| formula | symmetry | method | G-modulus [GPa] | elastic modulus (E) [GPa] |
|---|---|---|---|---|
| cubic Rb₄Ga₄Sn₁₉ | P4̄3n | r2SCAN+rVV10 | 25 | 62 |